DFT results

Formula & Space group & Case & Theory & Remark & Result \\
\hline
Cd2 Se1 Te2 Zn1 & Cmc21, no. 36 & (010) face & r2SCAN+rVV10 & - & surface formation energy 0.38 J/m2 \\
melt-quenched amorphous (Ta2O5)0.5(Ga2O3)0.164(TiO2)0.276(Nb2O5)0.06 & - & - & r2SCAN+rVV10 & a learned potential made the glass & density 6.51 g/cc \\
sodium lithium rhodium chloride NaLi2RhCl6 & R3, no. 146 & - & r2SCAN & - & minimum Rh–Cl interatomic distance 2.34 Å; minimum Li–Cl interatomic distance 2.48 Å; minimum Na–Cl interatomic distance 2.69 Å \\
Sr2LaIrO6 & C2/m & - & r2SCAN & - & largest local spin moment inside an integration sphere 0.83 μB \\
calcium platinum germanide Ca3Pt3Ge & C2/m, no. 12 & - & r2SCAN & - & B_0 74 GPa \\
Al1 P1 S1 Zn1 & Pmm2, no. 25 & - & r2SCAN+rVV10, quasi-harmonic to first order & - & direction-averaged linear expansion coefficient α_L(300 K) computed with the r2SCAN functional 5.8 ppm/°C; average linear thermal expansion coefficient from 300 to 1000 K calculated with r2SCAN 6.8 ppm/°C; mode-averaged Grüneisen parameter at 300 K calculated with the r²SCAN functional 0.79; r2SCAN thermal pressure coefficient at 300 K 1.41 MPa/K \\
plutonium silicide PuSi & Pnma, no. 62 & - & r2SCAN & - & Fermi-level DOS projected onto Pu 6d orbitals (per eV per Pu atom) 0.21; Fermi-level DOS projected onto Pu 5f orbitals (per eV per Pu atom) 0.47; Fermi-level DOS projected onto Si 3p orbitals (per eV per Si atom) 0.079 \\
Mn-Ni-Sn compound MnNiSn & F-43m, no. 216 & (110) face, 8.2-Å-thick slab & r2SCAN+rVV10 & - & DOS within ~0.2 eV of E_F 0.431 states/eV per atom; highest spin moment of any atom 4.105 μB \\
Ta2MnCo & Fm-3m & - & r2SCAN with spin–orbit coupling & - & local orbital moment on Ta for spin quantisation along the a axis -0.016 μB; local orbital moment on Mn for spin quantisation along the a axis -0.012 μB; local orbital moment on Co for spin quantisation along the a axis 0.092 μB \\
lanthanum scandium oxide La3ScO6 & Ia-3, no. 206 & temperature: 300 & Boltzmann equation in PET-MAD, on a structure that the potential relaxed and DFT didn't & - & relative weight of the Wigner coherence term in κ_lat at 300 K (BTE with an ML interatomic potential) 17.97 %; four-phonon scattering rate normalized to the total rate for heat-carrying phonons at 300 K (BTE with MLP force constants) 4.0 %; κ-weighted median phonon MFP (MLIP, BTE, 300 K) 36.3 nm; a-axis lattice thermal conductivity at 300 K (BTE, machine-learned potential) 3.08 W/mK; κ_lat along the b axis at 300 K from the phonon Boltzmann equation with a machine-learned potential 3.08 W/mK; c-axis lattice thermal conductivity at 300 K from the Boltzmann transport equation with a machine-learned potential 3.08 W/mK \\
Y-Mg-Ga compound Y2MgGa9 & P4/mmm, no. 123 & - & r2SCAN & - & mean net atomic charge of Y from Bader analysis 1.50 e; mean net atomic charge of Mg from Bader analysis 1.59 e; mean net atomic charge of Ga from Bader analysis -0.51 e \\
potassium manganese fluoride KMnF6 & P-1, no. 2 & - & r2SCAN+U shifted to the HSE06 gap & - & n(0) 1.93; optical permittivity ε_opt 3.74; index of refraction n for 589 nm light 2.70; long-wavelength birefringence 0.274; Δn at 589 nm 0.890; absorption threshold for vertical transitions at α = 1 μm⁻¹ 1.94 eV \\
Tl3CuCd2F9 & C2/m & - & r2SCAN+U & - & formation energy from the elements -2.15 eV per atom \\
silver indium gallium sulfide Ag2InGaS4 & I-4, no. 82 & V_Ag defect, Wyckoff 2c, x = 0, y = 0.5, z = 0.25, in the chemical potential limit that most favors the defect & r2SCAN with HSE06 band edges & - & ΔH_f (E_F = E_VBM + E_g/2) 0.38 eV \\
Cu1 P1 Se1 & Pnma, no. 62 & - & r2SCAN+rVV10 & - & modulus of rigidity 28 GPa; modulus of elasticity 75 GPa \\
PrAuIn & P-62m & - & r2SCAN & - & B_0 83 GPa \\
gadolinium vanadium oxide Gd5V2O12 & C2, no. 5 & at 300 kelvin & r2SCAN+U & - & phonon frequency at 50% of cumulative κ_lat (grain size 100 nm) 69 cm^-1; phonon frequency at 90% of cumulative κ_lat (grain size 100 nm) 189 cm^-1 \\
Zr4TaIn3 & I4/mmm & - & r2SCAN & - & absolute value of the nuclear quadrupole coupling constant of tantalum 862 MHz; Ta NQR frequency ν_NQR (highest line) 185 MHz \\
iron aluminum oxide Fe21Al9O40 & C2, no. 5 & - & r2SCAN+U & - & maximum on-site magnetic moment 3.97 μB; magnetization 0.34 T; energy change from FM to the most stable non-FM ordering -91 meV per magnetic atom \\
K2Ca2Ge2O7 & P-31m & - & r2SCAN shifted to the HSE06 gap & - & n(E ⊥ c) at 589 nm 1.74; refractive index n_c at 589 nm 1.70 \\
Ge1 Nb2 O6 & Cc, no. 9 & - & DD-r2SCANH with spin-orbit coupling & - & computed band gap 3.07 eV \\
niobium iron boride NbFeB3 & Cmcm, no. 63 & - & r2SCAN & - & electric field gradient (EFG) V_zz at niobium nuclei 4.77 ×10²¹ V/m²; EFG asymmetry parameter η at the Nb site 0.82; absolute value of the nuclear quadrupole coupling constant of niobium 36.9 MHz; Nb NQR frequency ν_NQR (highest line) 5.80 MHz; electric field gradient (EFG) V_zz at iron nuclei -5.55 ×10²¹ V/m²; EFG asymmetry parameter η at the Fe site 0.57 \\
Ge1 Se3 Si1 & C2/m, no. 12 & - & r2SCAN+rVV10 & - & distance to the convex hull 63 meV per atom; cohesive energy E_c 3.73 eV per atom; density 4.45 g/cc \\
Sc-Pd compound Sc5Pd3 & P63/mcm, no. 193 & - & r2SCAN & - & Sc 3d electron count per atom (filled states) 1.8; barycentre of the filled part of the Sc 3d band referenced to the Fermi energy -1.75 eV; Pd 4d electron count per atom (filled states) 9.3; barycentre of the filled part of the Pd 4d band referenced to the Fermi energy -3.80 eV \\